First-principles data

compound, functional, valence offset (film less substrate) [eV], conduction offset (film less substrate) [eV]
film of cubic CdTe(110) on orthorhombic Sb2S3(100), r2SCAN+rVV10 with HSE06 band edges, 0.582, 0.0882